Calculated properties

orthorhombic Hf$_{3}$Ta$_{2}$C$_{5}$ (Immm, #71) by r²SCAN -> total spin moment 0.00 μB per formula unit